First-principles data

Compound & Space group & Theory & Mean linear expansion coefficient α at 300 K [ppm/K] & Mean Gruneisen parameter ⟨γ⟩ (300 K) & C$_p$ at 300 K [J/(mol K)] & Entropy at 298.15 K [J/(mol K)] \\
\hline
ordered Mg$_2$Sn$_{0.5}$Ge$_{0.5}$ & P4/mmm & PET-OMAD-S (machine-learned potential) & 18.15 & 1.477 & 72.03 & 99.33 \\